Calculated properties

Ca2CoSbO6 in P21/m by r2SCAN+U => mean Bader basin volume (Ca) 11.3 Å³, mean Bader basin volume (Co) 7.8 Å³, mean Bader basin volume (Sb) 8.6 Å³, mean Bader basin volume (O) 12.8 Å³
ordered ZnS0.25Se0.5Te0.25 in No. 25, +2.4% shear strain between [100] and [010] by PET-MAD-S 1.6 (machine-learned potential) => lowest optical phonon at the zone centre (negative if imaginary) 55.58 cm⁻¹
NiCr5S8 in No. 2 by HSE => computed gap of one spin 2.51 eV
Zn0.49In0.38Ge0.13O1.32 glass by r2SCAN with HSE06's shift (remark: a learned potential made the glass) => refractive index at 633 nm 2.063
Ag2MgGeSe3Te in Cm by PET-OMat-S (machine-learned potential) => energy of formation -0.40 eV per atom
Ca2Pd3CuGe4 in No. 115 by r²SCAN => reflectance (450 nm) 47 %, reflectance (550 nm) 66 %, reflectance (633 nm) 73 %, reflectance (650 nm) 73 %
Pb5MgSe3Te3 in No. 156, -1.5% biaxial strain in the (11-20) plane by PET-OMat-S (machine-learned potential) => energy relative to the unstrained cell 2.792 meV/atom, mean in-plane stress, positive in tension -0.988 GPa
Ca2Ga3Si in Cm by r²SCAN => volume 20.8 Å³ per atom
Rb4CaCl6 in No. 167 by r2SCAN+rVV10 => energy above hull 0.0 meV/atom, cohesive energy 3.67 eV/atom, density 2.82 g/cm³
Rb2TbScTe4 in No. 10, Rb-site vacancy (V_Rb), site 1a at 0 0 0 by HSE (remark: further charges may be stable; 4f levels left out) => transition level above valence band (0/-1) 0.04 eV, transition level below conduction band (0/-1) 1.68 eV
FeGaIrO6 in No. 163 by r2SCAN+U => rms displacement at 298 K (Fe, c) 0.071 Å, rms displacement at 298 K (Fe, perpendicular to c) 0.069 Å, rms displacement at 298 K (Ga, c) 0.081 Å, rms displacement at 298 K (Ga, perpendicular to c) 0.059 Å, rms displacement at 298 K (Ir, c) 0.059 Å, rms displacement at 298 K (Ir, perpendicular to c) 0.048 Å
H4Pb2CuO4Br2 in No. 99, on the lattice of H4Pb2CuO4Cl2 by TASK => largest spin moment on one atom 0.663 μB
ordered Ba0.25Sr0.75O in No. 221, at 300 K by r²SCAN => lattice thermal conductivity 4.0 W/(m K), isotopically pure lattice thermal conductivity 4.0 W/(m K), lattice thermal conductivity in 100 nm grains 2.6 W/(m K), lattice thermal diffusivity 1.9 mm²/s, isochoric heat capacity 2.07 MJ/(m³ K), heat capacity weighted anharmonic linewidth percent of frequency 5.7
Ti3ReAu2 in No. 123 by r2SCAN+rVV10 => volume 16.2 Å³ per atom
Sc3FeRh4 in No. 123 by r2SCAN + SOC => magnetic anisotropy energy -0.63 meV per magnetic atom
Y2Rh6BC in Fm-3m by r²SCAN (remark: without LO-TO splitting) => top optical phonon 628 cm⁻¹
BaSnSi3O9 in P-6c2 by r²SCAN => refractive indices for light polarised (across c) 1.665, refractive indices for light polarised (along c) 1.645 [experiment: refractive index 1.685 (pabstite, at 589 nm, in the basal plane), refractive index 1.674 (pabstite, at 589 nm, along c)]
Lu3YO6 in No. 146 by r2SCAN+U, at the ground state's structure => estimated depth of Ce³⁺'s 5d level below the conduction band 0.28 eV
Mn2CrSbO6 in P21/c by r2SCAN+U shifted to the HSE06 gap => refractive index at long wavelengths 2.08, electronic permittivity 4.31, refractive index at 589 nm 2.13, birefringence at long wavelengths 0.003, birefringence at 589 nm 0.002, Abbe number 27
Li5NiOF5 in P4/mmm by r2SCAN+U => hole mass (in the ab plane) 0.57 m_e
SrAl(PO4)2 in No. 164 by r²SCAN (remark: has imaginary modes) => most imaginary phonon frequency -51 cm-1
Ba6ZrO8 in No. 225 by r²SCAN => energy of formation -2.99 eV per atom
Rb3Y3PuO8 in No. 166 by r²SCAN => energy above hull 29 meV/atom, cohesive energy 5.76 eV/atom, density 5.39 g/cm³, formation energy with spin-orbit coupling -3.056 eV/atom
R-3m SrZrN2 (10-14) covered by P2_1/m Zn3Mo2O9 (101) by r2SCAN+rVV10 => work of separation 1.18 J/m², shortest distance across 1.85 Å, interface dipole 1.35 eV
Tm2Au2In in No. 127 by r²SCAN => unscreened plasma energy of free electrons 4.24 eV, least unscreened plasma energy over polarisations 3.18 eV, plasmonic quality −ε1/ε2 at 633 nm 0.59, sunlight absorbed by an opaque piece 36 %, daylight through a 10 nm film 36 %, mean interband ε2 from 800 to 2500 nm 40
Bi2CuS3 in No. 2 by HSE => computed least direct gap 1.04 eV, computed band gap with spin-orbit coupling 0.54 eV, computed least direct gap with spin-orbit coupling 0.87 eV
BeHgPbSe4 in No. 82 by r²SCAN => volume 27.1 Å³ per atom
ScGe0.733Ga0.267 in No. 63, random solid solution by r²SCAN => mean nearest neighbour distances (Sc–Ge) 2.87 Å, mean nearest neighbour distances (Sc–Ga) 2.88 Å, mean nearest neighbour distances (Ge–Ge) 2.61 Å, mean nearest neighbour distances (Ge–Ga) 2.55 Å, mean nearest neighbour distances (Ga–Ga) 2.52 Å
CrNbSe4S in P21/m by r2SCAN+rVV10 => states at the Fermi level per eV per atom of its element (Cr 3d) 0.22, states at the Fermi level per eV per atom of its element (Nb 4d) 0.50, states at the Fermi level per eV per atom of its element (Se 4p) 0.23, states at the Fermi level per eV per atom of its element (S 3p) 0.076
ordered Ga0.25Al0.75N in No. 8 by r²SCAN => specific heat at 300 K 0.609 J/(g K)
Ca6HfO8 in No. 225, O-site vacancy (V_O), site 24e at 0.22 0 0, in the growth that favours it most by r2SCAN with HSE06 band edges (remark: further charges may be stable) => formation energy with Fermi level in mid gap -0.01 eV
Sc2GeS in No. 166 by MS0 => volume 19.6 Å³ per atom